Crystal	Symmetry	Method	Result
RaAc2Te3S3	P21/m	r2SCAN+rVV10	unit cell volume 548.6 Å³; number of atoms in the cell 18
cubic SiAs4Se8	F-43m	r2SCAN+rVV10	volume of the conventional unit cell 1299 Å³; number of atoms in the cell 52